MgNi$_{5}$Sc (P3m1) by r2SCAN => conventional cell volume 981.0 Å³, number of formula units Z 11, volume per atom 12.74 Å³
Al$_{2}$C$_{3}$Nb$_{5}$ (R$\bar{3}$m) by r2SCAN => volume of the conventional unit cell (hexagonal axes, Z = 3) 416.4 Å³
AuCu2Cl3 (P3m1) by PET-OMAD-S (machine-learned potential) => volume of the unit cell (12 atoms) 236.2 Å³, volume per atom 19.68 Å³
copper metasilicate (C2/m) by r2SCAN+U+rVV10 => volume of the conventional unit cell 1110 Å³, number of atoms in the cell 80
CdPb$_{3}$S$_{5}$Sn (R3m) by HSE06 => conventional cell volume (hexagonal axes) 744.7 Å³, number of formula units Z 3
YZr2Ni (P4mm) by LDA => cell volume V 80.53 Å³, number of atoms in the cell 4
Sr2HfIrO6 (C2/m) by r2SCAN => volume of the unit cell (20 atoms) 258.8 Å³
NbSe$_{3}$TeTi (P3m1) by r2SCAN+rVV10 => volume of the unit cell (6 atoms) 140.0 Å³
InRuO3 (R32) by r2SCAN => cell volume (hexagonal axes, Z = 12) 711.0 Å³, volume per atom 11.85 Å³
Cs2SeCl2Br4 (I4/mmm) by MACE-MPA-0+D3(BJ) (machine-learned potential) => conventional cell volume (18 atoms) 606.3 Å³
ZrMo4VN6 (R3) by HSE06 => conventional cell volume (hexagonal axes) 354.6 Å³, number of formula units Z 3
CuInTiZn (Pmmm) by r2SCAN => unit-cell volume 63.61 Å³, number of formula units Z 1
Ga$_{4}$O$_{7}$Rb$_{2}$ (P$\bar{1}$) by r2SCAN => unit cell volume (Z = 1) 209.2 Å³
Ba$_{2}$LaS$_{6}$Ta (R$\bar{3}$) by MACE-MPA-0+D3(BJ) (machine-learned potential) => volume of the unit cell (hexagonal axes, 30 atoms) 801.8 Å³
C$_{3}$Si$_{2}$Ti (P3m1) by PET-OMat-S (machine-learned potential) => cell volume (6 atoms) 68.61 Å³
Co$_{4}$In$_{3}$Y$_{2}$ (P$\bar{3}$m1) by PET-OMat-S (machine-learned potential) => volume of the conventional unit cell (9 atoms) 160.5 Å³, volume per atom 17.83 Å³
zinc-blende cadmium sulfide (F$\bar{4}$3m) by SevenNet-0 (machine-learned potential) => cell volume V (Z = 4) 209.8 Å³, volume per atom 26.22 Å³
Al8Ti3N12 (Cm) by r2SCAN => unit cell volume 494.0 Å³, number of formula units Z 2
Pd2Sb (Cmc21) by r2SCAN => unit cell volume (Z = 8) 422.2 Å³
Cl$_{6}$IrV (R$\bar{3}$) by r2SCAN+U => cell volume V (hexagonal axes) 495.4 Å³, number of formula units Z 3
ordered LaAs$_{0.5}$P$_{0.5}$ (P4/mmm) by r2SCAN => volume of the conventional unit cell 115.3 Å³, number of atoms in the cell 4
Ca$_{2}$MgSr$_{3}$ (Cmmm) by r2SCAN => cell volume V 1090 Å³, number of formula units Z 4
titanium orthosilicate (P4$_{1}$22) by rigid-ion Morse (force field) => unit cell volume 479.5 Å³, number of atoms in the cell 24
KS$_{2}$V (I$\bar{4}$2d) by r2SCAN => unit-cell volume (16 atoms) 416.2 Å³
Ga$_{3}$MnRu$_{2}$ (P$\bar{3}$m1) by r2SCAN => unit cell volume (Z = 1) 81.78 Å³
AcMoO$_{8}$P$_{2}$ (P$\bar{3}$) by r2SCAN+U => conventional cell volume 158.5 Å³, number of atoms in the cell 12
P$_{2}$Sr$_{2}$Zn (I4/mmm) by PET-MAD-S 1.6 (machine-learned potential) => unit cell volume (10 atoms) 295.5 Å³
Cu$_{7}$Sb (Fm$\bar{3}$m) by GFN1-xTB (tight binding) => cell volume V (32 atoms) 459.1 Å³
Al$_{3}$GeNi$_{4}$ (Im$\bar{3}$m) by PET-OMat-S (machine-learned potential) => conventional cell volume (16 atoms) 193.7 Å³, volume per atom 12.11 Å³
O$_{8}$Rb$_{2}$V$_{3}$ (P4bm) by r2SCAN+U => volume of the conventional unit cell 444.3 Å³, number of formula units Z 2, volume per atom 17.09 Å³
AuMoPt (Cmmm) by PBEsol => conventional cell volume 187.2 Å³, number of atoms in the cell 12
NbRu2Zn (Fm-3m) by vdW-DF-cx => cell volume V 230.7 Å³, number of atoms in the cell 16